Ni2PtO4 (Cmmm)
functional: r2SCAN+U
cell volume V: 152.6 Å³
number of formula units Z: 2

Hf1 Ir1 O6 Pt1 (Pca21, no. 29)
functional: r2SCAN
cell volume V (Z = 4): 402.8 Å³
volume per atom: 11.19 Å³

Hg1 Pb1 S3 Se1 Zn2 (Cm, no. 8)
functional: PBEsol
cell volume V (16 atoms): 406.5 Å³

Ta2 Te5 (I4/mmm, no. 139)
functional: PBEsol
cell volume V: 696.8 Å³
number of atoms in the cell: 14

Bi1 O9 Ta3 (Pnma, no. 62)
functional: r2SCAN+rVV10
cell volume V: 625.0 Å³
number of formula units Z: 4

platinum
functional: BLYP
cell volume V (4 atoms): 66.25 Å³
volume per atom: 16.56 Å³

Ru1 Ta2 V3 (R-3m, no. 166)
functional: r2SCAN+rVV10
cell volume V (hexagonal axes): 268.0 Å³
number of atoms in the cell: 18

Ca2 Se3 Y1 (P-3m1, no. 164)
functional: MACE-MPA-0 (machine-learned potential)
cell volume V (6 atoms): 152.6 Å³
volume per atom: 25.44 Å³